DFT results

| compound | space group | functional | result | experiment |
|---|---|---|---|---|
| K3NaFe2O8 | P-3m1 | HSE06 | electronic dielectric constant 2.83; refraction index 1.68; n_max − n_min 0.006; R (below Eg) 0.065; electronic polarizability 19.5 Å³ per formula unit | - |
| triclinic ZnIn3AsTe4 | P1 | HSE06 | electronic dielectric constant 8.85; refraction index 2.98; n_max − n_min 0.027; R (below Eg) 0.247; electronic polarizability 50.1 Å³ per formula unit | - |
| cubic Ba2CePtO6 | Fm-3m | r²SCAN | electronic dielectric constant 6.29; vibrational part of the static dielectric constant 14.6; refraction index 2.51; n_max − n_min 0.000; R (below Eg) 0.185; electronic polarizability 22.9 Å³ per formula unit | - |
| monoclinic MnPO4 | C2/c | HSE06 | electronic dielectric constant 3.57; refraction index 1.89; n_max − n_min 0.203; R (below Eg) 0.095; electronic polarizability 7.29 Å³ per formula unit | MnPO4 (purpurite, Pnma): refractive index = 1.92 (single crystal, at 589 nm, greatest principal value), size of the birefringence = 0.07 (at 589 nm) |
| MgGeF4 | C2 | HSE06 | electronic dielectric constant 2.35; refraction index 1.53; n_max − n_min 0.047; R (below Eg) 0.044; electronic polarizability 6.09 Å³ per formula unit | - |
| Cs3IO5 | Cmcm | r2SCANh | electronic dielectric constant 2.82; lowest zone-center optical phonon frequency 44 cm⁻¹; wavenumber of the highest vibrational mode at the Brillouin zone center with TO–LO splitting 785 cm⁻¹ | - |
| monoclinic Ba5TeS4 | C2/m | HSE06 | electronic dielectric constant 4.55; refraction index 2.13; n_max − n_min 0.008; R (below Eg) 0.131; electronic polarizability 44.7 Å³ per formula unit | - |
| monoclinic La2ScInO6 | P21/c | r²SCAN | electronic dielectric constant 4.51; vibrational part of the static dielectric constant 22.1; refraction index 2.12; n_max − n_min 0.040; R (below Eg) 0.129; electronic polarizability 17.6 Å³ per formula unit | - |
| trigonal Ba3CaGe2O6 | P-3m1 | HSE06 | electronic dielectric constant 4.03; refraction index 2.01; n_max − n_min 0.007; R (below Eg) 0.112; electronic polarizability 25.6 Å³ per formula unit | - |
| BaGe(AsO4)2 | C2/m | HSE06 | electronic dielectric constant 3.00; refraction index 1.73; n_max − n_min 0.033; R (below Eg) 0.072; electronic polarizability 16.0 Å³ per formula unit | - |
| TlSmS2 | R-3m | HSE06 | electronic dielectric constant 6.39; refraction index 2.53; n_max − n_min 0.081; R (below Eg) 0.187; electronic polarizability 16.5 Å³ per formula unit | - |
| Ho2MgSe4 | Fd-3m | HSE06 | electronic dielectric constant 5.52; refraction index 2.35; n_max − n_min 0.000; R (below Eg) 0.162; electronic polarizability 27.5 Å³ per formula unit | - |
| tetragonal Ag3InAl2Se6 | I-4 | HSE06 | electronic dielectric constant 6.24; refraction index 2.50; n_max − n_min 0.036; R (below Eg) 0.183; electronic polarizability 46.2 Å³ per formula unit | - |
| Ba2LaRuO6 | R-3 | r2SCAN and HSE06 | electronic dielectric constant 4.99; vibrational part of the static dielectric constant 23.6; refraction index 2.23; n_max − n_min 0.007; R (below Eg) 0.146; electronic polarizability 21.4 Å³ per formula unit | - |
| half-Heusler TaRuSb | - | r²SCAN | electronic dielectric constant 17.6; vibrational part of the static dielectric constant 12.0; refraction index 4.20; n_max − n_min 0.000; R (below Eg) 0.379; electronic polarizability 11.8 Å³ per formula unit | - |
| trigonal AgVTeO6 | P-31c | HSE06 | electronic dielectric constant 5.66; refraction index 2.38; n_max − n_min 0.378; R (below Eg) 0.167; electronic polarizability 16.5 Å³ per formula unit | - |